First-principles data

formula	space group	functional	remark	result
green phase BaDy2CuO5	-	PBE0	4f levels left out	calculated least direct gap 4.55 eV
KCeVO5	C2/c	HSE06 hybrid DFT	-	calculated least direct gap 3.93 eV; calculated band gap with spin-orbit coupling 3.85 eV; calculated least direct gap with spin-orbit coupling 3.85 eV
TlPt2S3	P-3m1	HSE06 hybrid DFT	-	calculated least direct gap 1.59 eV; calculated band gap with spin-orbit coupling 1.51 eV; calculated least direct gap with spin-orbit coupling 1.52 eV
Ag2HgGeSe2S2	C2	HSE06 hybrid DFT	-	calculated least direct gap 1.08 eV; calculated band gap with spin-orbit coupling 1.04 eV; calculated least direct gap with spin-orbit coupling 1.04 eV